Crystal & Symmetry & Functional & Remark & Result \\
\hline
Ta$_{2}$CN & C2/m & DFT-r2SCAN & - & cell volume V 175.3 Å³; number of formula units Z 4 \\
CoCO3 & Cmcm & r2SCAN+U & - & volume of the conventional unit cell 195.6 Å³; number of formula units Z 4 \\
BaZnAg$_{3}$ & I4mm & DFT-r2SCAN & - & volume of the conventional unit cell (10 atoms) 239.4 Å³; volume per atom 23.94 Å³ \\
MnRu$_{2}$PdCo$_{2}$ & P4mm & r2SCAN+rVV10 & not the ground state; doubtful: it relaxed to a cell whose proportions differ from the given one's by over 8% & cell volume V (Z = 1) 80.44 Å³ \\